Computed values

compound & symmetry & functional & remark & result \\
\hline
Pu2Pt2In & P4/mbm & r2SCAN+SOC & not the ground state & magnetic moment 9.82 μB/formula unit \\
NiPTa₄ & Pmc2₁, #26 & r²SCAN & - & magnetic moment 0.00 μB per formula unit \\
BiNa₃O₄ & P2/c, #13 & r²SCAN & - & net magnetic moment 0.00 μB/formula unit \\
Cl₆HfSn & P312, #149 & r2SCAN+rVV10 & - & magnetic moment 0.00 μB per formula unit \\
NiBi2Se & R-3m & r²SCAN & - & net magnetic moment 0.00 μB per formula unit \\
Cr₅NaSe₈ & C2/m, #12 & r²SCAN & - & magnetic moment 15.00 μB per formula unit \\
CoCu₇ & Pmmm, #47 & vdW-DF-C09 & another spin order may be lower & magnetic moment per formula unit 1.48 μB \\
Ba₂FeO₃ & Immm, #71 & optB86b-vdW & other calculations of this phase find no net moment & total spin moment per formula unit 2.59 μB \\
CNb₂P MAX phase & - & r²SCAN & - & magnetic moment per formula unit 0.00 μB \\
antiperovskite Co₃GaN & - & AM05 & - & total magnetic moment 2.20 μB/formula unit \\
Mn₂O₅Y & Pbam, #55 & r2SCAN+U & - & magnetic moment 0.00 μB/formula unit \\
PtRb₂S & Cmcm, #63 & HSE06 & - & net moment per formula unit 0.00 μB \\
CSY₂ & R3̄m, #166 & HSE06 & - & total magnetic moment 0.00 μB per formula unit \\
arsenic(V) fluoride & P6₃/mmc, #194 & r2SCAN+D4 & - & net moment 0.00 μB/formula unit \\
CdCu₂F₈Zn & Cmme, #67 & PBE & another spin order may be lower & net moment 2.00 μB/formula unit \\
AcGaO₃ & Pm3̄m, #221 & r²SCAN & - & total spin moment 0.00 μB per formula unit \\
barium thorium oxide & Imma, #74 & r²SCAN & - & magnetic moment per formula unit 0.00 μB \\
CsNdO₂ & P6₃/mmc, #194 & HSEsol & 4f moments left out & total magnetic moment 0.00 μB per formula unit \\
FeNi₂Pt & R3̄m, #166 & PBEsol & another spin order may be lower & magnetic moment 4.22 μB per formula unit \\
NiHfO3 & R-3 & PBE & other calculations of this phase find no net moment & net magnetic moment 2.0 μB/formula unit \\
Fe₂Mo₂N & P4/mmm, #123 & PBE & another spin order may be lower & total spin moment per formula unit 1.09 μB \\
CaMnAl & Imma & r²SCAN & - & M_tot 0.00 μB per formula unit \\
Mo₄Nd₂O₁₅ & P1̄, #2 & HSE06 & 4f moments left out & total spin moment 0.00 μB/formula unit \\
CoF₆Rb₂Zn & P4/mmm, #123 & PBE+U & another spin order may be lower & magnetic moment 3.0 μB per formula unit \\